Computed values

| compound | symmetry | theory | result |
|---|---|---|---|
| MgGeTeO6 | P312 | r2SCAN | self-trapping energy of the electron polaron 0.20 eV; self-trapped electron level depth 1.70 eV; EST (electron localised on a metal or metalloid) 0.20 eV |
| O16 Sn3 V4 | No. 2 | r2SCAN | self-trapping energy of the electron polaron 0.45 eV; self-trapped electron level depth 1.18 eV; depth of the small electron polaron state localised on vanadium 1.18 eV |